First-principles data

With DFT (r2SCAN), we obtain for TaV3Ga2C2 [P3m1, No. 156] an energy above hull of 19 meV/atom, a cohesive energy of 5.93 eV/atom, a states at Fermi level of 0.52 per eV per atom, an unenhanced Sommerfeld coefficient of 9.84 mJ/(mol K²), a density of 8.29 g/cm³ and a formation energy with spin-orbit coupling of -0.567 eV/atom.

Calculations on ordered Mg1.5Zn3.5Cu [R-3m, No. 166] with DFT (r2SCAN) yield an energy above hull of 33 meV/atom, a cohesive energy of 2.07 eV/atom, a states at Fermi level of 0.19 per eV per atom, an unenhanced Sommerfeld coefficient of 2.70 mJ/(mol K²) and a density of 5.93 g/cm³.

With DFT (r2SCAN), we obtain for Sr2Pt7 [R-3m, No. 166] an energy above hull of 0.0 meV/atom, a cohesive energy of 5.54 eV/atom, a states at Fermi level of 0.45 per eV per atom, an unenhanced Sommerfeld coefficient of 9.63 mJ/(mol K²), a density of 14.9 g/cm³ and a formation energy with spin-orbit coupling of -0.692 eV/atom.

Calculations on BiO2 [I4/m, No. 87] with DFT (r2SCAN) yield an energy above hull of 198 meV/atom, a cohesive energy of 3.56 eV/atom, a states at Fermi level of 0.42 per eV per atom, an unenhanced Sommerfeld coefficient of 1.19 ×10⁻⁴ k_B/K per atom, a density of 6.72 g/cm³ and a formation energy with spin-orbit coupling of -0.740 eV/atom.

With DFT (r2SCAN), we obtain for VCrMnRu [F-43m, No. 216] an energy above hull of 10 meV/atom, a cohesive energy of 4.63 eV/atom, a states at Fermi level of 0.20 per eV per atom, an unenhanced Sommerfeld coefficient of 1.88 mJ/(mol K²) and a density of 7.98 g/cm³.

Calculations on BaLaMg2Sn2 [P-3m1, No. 164] with DFT (r2SCAN) yield an energy above hull of 64 meV/atom, a cohesive energy of 3.29 eV/atom, a states at Fermi level of 0.51 per eV per atom, an unenhanced Sommerfeld coefficient of 7.20 mJ/(mol K²), a density of 4.98 g/cm³ and a formation energy with spin-orbit coupling of -0.640 eV/atom.

Calculations on Ni3PS [P21/m] with DFT (r2SCAN) yield an energy above hull of 69 meV/atom, a cohesive energy of 4.50 eV/atom, a states at Fermi level of 0.77 per eV per atom, an unenhanced Sommerfeld coefficient of 9.05 mJ/(mol K²) and a density of 5.80 g/cm³.

With DFT (r2SCAN), we obtain for Ba4Mg3 [R-3m, No. 166] an energy above hull of 73 meV/atom, a cohesive energy of 1.89 eV/atom, a states at Fermi level of 1.11 per eV per atom, an unenhanced Sommerfeld coefficient of 18.34 mJ/(mol K²) and a density of 3.10 g/cm³.

Calculations on K2AgPbF6 [P21/c, No. 14] with DFT (r2SCAN) yield an energy above hull of 48 meV/atom, a cohesive energy of 3.62 eV/atom, a states at Fermi level of 0.18 per eV per atom, an unenhanced Sommerfeld coefficient of 4.3 mJ/(mol K²), a density of 4.80 g/cm³ and a formation energy with spin-orbit coupling of -2.322 eV/atom.

With DFT (r2SCAN), we obtain for Zn2In [Fd-3m, No. 227] an energy above hull of 104 meV/atom, a cohesive energy of 1.68 eV/atom, a states at Fermi level of 0.34 per eV per atom, an unenhanced Sommerfeld coefficient of 2.40 mJ/(mol K²) and a density of 7.53 g/cm³.

Calculations on Sr3CuTe2O9 [P-3m1, No. 164] with DFT (r2SCAN) yield an energy above hull of 104 meV/atom, a cohesive energy of 4.58 eV/atom, a states at Fermi level of 0.08 per eV per atom, an unenhanced Sommerfeld coefficient of 3.0 mJ/(mol K²), a density of 6.00 g/cm³ and a formation energy with spin-orbit coupling of -1.940 eV/atom.

With r2SCAN+rVV10, we obtain for TaNi2S3 [P21/m, No. 11] an energy above hull of 102 meV/atom, a cohesive energy of 5.30 eV/atom, a states at Fermi level of 0.58 per eV per atom, an unenhanced Sommerfeld coefficient of 8.28 mJ/(mol K²), a density of 6.40 g/cm³ and a formation energy with spin-orbit coupling of -0.733 eV/atom.

With DFT (r2SCAN), we obtain for Sc4Mn2In3C3 [C2/c, No. 15] an energy above hull of 14 meV/atom, a cohesive energy of 4.87 eV/atom, a states at Fermi level of 0.12 per eV per atom, an unenhanced Sommerfeld coefficient of 3.5 mJ/(mol K²) and a density of 5.60 g/cm³.

With DFT (r2SCAN), we obtain for ScAg6Zn8 [R-3, No. 148] an energy above hull of 110 meV/atom, a cohesive energy of 2.23 eV/atom, a states at Fermi level of 0.29 per eV per atom, an unenhanced Sommerfeld coefficient of 10.3 mJ/(mol K²) and a density of 8.11 g/cm³.

With DFT (r2SCAN), we obtain for La2Cu4AlSn3 [P-4m2, No. 115] an energy above hull of 13 meV/atom, a cohesive energy of 4.19 eV/atom, a states at Fermi level of 0.39 per eV per atom, an unenhanced Sommerfeld coefficient of 9.2 mJ/(mol K²), a density of 7.36 g/cm³ and a formation energy with spin-orbit coupling of -0.506 eV/atom.

Calculations on Ag2Zn2Sn [P4/mbm, No. 127] with DFT (r2SCAN) yield an energy above hull of 138 meV/atom, a cohesive energy of 2.29 eV/atom, a states at Fermi level of 0.32 per eV per atom, an unenhanced Sommerfeld coefficient of 3.75 mJ/(mol K²), a density of 8.49 g/cm³ and a formation energy with spin-orbit coupling of 0.100 eV/atom.

Calculations on CoNi2Zn [Pmmm] with DFT (r2SCAN) yield an energy above hull of 72 meV/atom, a cohesive energy of 3.94 eV/atom, a states at Fermi level of 0.72 per eV per atom, an unenhanced Sommerfeld coefficient of 6.76 mJ/(mol K²) and a density of 8.97 g/cm³.

With r2SCAN+rVV10, we obtain for GdYPI2 [P3m1, No. 156] an energy above hull of 0.0 meV/atom, a cohesive energy of 4.77 eV/atom, a states at Fermi level of 0.26 per eV per atom, an unenhanced Sommerfeld coefficient of 3.05 mJ/(mol K²), a density of 5.71 g/cm³ and a formation energy with spin-orbit coupling of -1.742 eV/atom.

With DFT (r2SCAN), we obtain for CaYAuSi3 [Fmmm, No. 69] an energy above hull of 5 meV/atom, a cohesive energy of 4.70 eV/atom, a states at Fermi level of 0.38 per eV per atom, an unenhanced Sommerfeld coefficient of 5.34 mJ/(mol K²), a density of 5.58 g/cm³ and a formation energy with spin-orbit coupling of -0.778 eV/atom.

With DFT (r2SCAN), we obtain for Mn2VAl [P4/mmm, No. 123] an energy above hull of 22 meV/atom, a cohesive energy of 4.02 eV/atom, a states at Fermi level of 0.26 per eV per atom, an unenhanced Sommerfeld coefficient of 2.44 mJ/(mol K²) and a density of 5.60 g/cm³.

Calculations on Y2TiZnAs2O2 [P-4m2, No. 115] with DFT (r2SCAN) yield an energy above hull of 108 meV/atom, a cohesive energy of 5.34 eV/atom, a states at Fermi level of 0.38 per eV per atom, an unenhanced Sommerfeld coefficient of 7.20 mJ/(mol K²) and a density of 5.69 g/cm³.

With DFT (r2SCAN), we obtain for CaLa2Pd3 [P4/mmm] an energy above hull of 58 meV/atom, a cohesive energy of 4.46 eV/atom, a states at Fermi level of 0.55 per eV per atom, an unenhanced Sommerfeld coefficient of 7.86 mJ/(mol K²) and a density of 7.41 g/cm³.

With DFT (r2SCAN), we obtain for La4Mg3Rh2 [P2/m, No. 10] an energy above hull of 17 meV/atom, a cohesive energy of 3.97 eV/atom, a states at Fermi level of 0.63 per eV per atom, an unenhanced Sommerfeld coefficient of 13.41 mJ/(mol K²) and a density of 5.51 g/cm³.

Calculations on MnAg2Au8 [C2/m, No. 12] with DFT (r2SCAN) yield an energy above hull of 5 meV/atom, a cohesive energy of 3.43 eV/atom, a states at Fermi level of 0.28 per eV per atom, an unenhanced Sommerfeld coefficient of 7.2 mJ/(mol K²), a density of 16.13 g/cm³ and a formation energy with spin-orbit coupling of -0.123 eV/atom.